## Mn₃AsN [I4/mcm, tetragonal]
DFT-r2SCAN results
net spin moment: 0.00 Bohr magnetons per atom

## CaNaSi₄ [R3m, rhombohedral]
DFT-r2SCAN results
net spin moment: 0.00 Bohr magnetons per atom